{"formula": "Zn2MgS2Te", "sg": "#156", "xc": "r2SCAN", "calculated bandgap [eV]": 1.0}
{"formula": "Mg14NiZn", "sg": "Amm2", "xc": "r2SCAN", "bare conduction-electron plasma energy Ep [eV]": 5.37, "lowest bare plasma energy over all polarisations [eV]": 5.20, "position of the lowest plasmon resonance [eV]": 11.24, "−ε′/ε″ (633 nm)": 1.8, "solar-weighted absorptance of an optically thick sample [%]": 16, "daylight transmission at 10 nm thickness [%]": 18}